We ran r2SCAN meta-GGA on intermetallic Fe₂Ni₃Rh₄ (space group C2/m) and found that its mean Bader basin volume V_Bader of Fe is 10.4 Å3, its mean Bader basin volume V_Bader of Ni is 11.0 Å3 and its mean Bader basin volume V_Bader of Rh is 14.9 Å3.
We ran r2SCAN meta-GGA on intermetallic Y₅Pt₄ (space group Pnma) and found that its mean Bader basin volume V_Bader of Y is 15.7 Å3 and its mean Bader basin volume V_Bader of Pt is 32.3 Å3.
We ran r2SCAN meta-GGA on As₂BaO₆ (space group P3̄1m) and found that its mean Bader basin volume V_Bader of Ba is 25.7 Å3, its mean Bader basin volume V_Bader of As is 6.0 Å3 and its mean Bader basin volume V_Bader of O is 14.0 Å3.
When intermetallic Ba₈Zn₂In₃ (space group P2/m) is calculated with r2SCAN meta-GGA, the mean Bader basin volume V_Bader of Ba is 37.5 Å3, the mean Bader basin volume V_Bader of Zn is 44.5 Å3 and the mean Bader basin volume V_Bader of In is 49.7 Å3.
We ran r2SCAN meta-GGA on dysprosium cobalt silicide (DyCo₂Si₂) (space group I4/mmm) and found that its mean Bader basin volume V_Bader of Dy is 15.1 Å3, its mean Bader basin volume V_Bader of Co is 13.6 Å3 and its mean Bader basin volume V_Bader of Si is 14.8 Å3.
We ran r2SCAN meta-GGA on palladium platinum germanide (Pd₆PtGe) (space group Cmmm) and found that its mean Bader basin volume V_Bader of Pd is 14.9 Å3, its mean Bader basin volume V_Bader of Pt is 17.1 Å3 and its mean Bader basin volume V_Bader of Ge is 13.1 Å3.
We ran r2SCAN meta-GGA on ScCuZn2 (space group Fm-3m) and found that its mean Bader basin volume V_Bader of Sc is 10.8 Å3, its mean Bader basin volume V_Bader of Cu is 15.8 Å3 and its mean Bader basin volume V_Bader of Zn is 16.5 Å3.
We ran r2SCAN meta-GGA on lanthanum scandium selenide (LaScSe₂) (space group R3m) and found that its mean Bader basin volume V_Bader of La is 25.5 Å3, its mean Bader basin volume V_Bader of Sc is 11.7 Å3 and its mean Bader basin volume V_Bader of Se is 30.3 Å3.